First-principles data

## orthorhombic Nb<sub>3</sub>Ru in Cmcm, No. 63
PET-OMAD-S (machine-learned potential) results
unit-cell volume (Z = 4): 261.7 Å³
volume per atom: 16.35 Å³

## tetragonal Mo<sub>3</sub>Rh<sub>2</sub>Pt in P4/mmm, No. 123
OFR2 results
volume of the unit cell: 87.36 Å³
number of formula units Z: 1

## tetragonal CaNi<sub>2</sub>As<sub>2</sub> in I4/mmm, No. 139
MACE-MPA-0 (machine-learned potential) results
conventional cell volume: 166.0 Å³
number of atoms in the cell: 10

## tetragonal Ti<sub>4</sub>Ag<sub>3</sub> in I4/mmm, No. 139
GGA-PBEsol results
unit cell volume (14 atoms): 232.3 Å³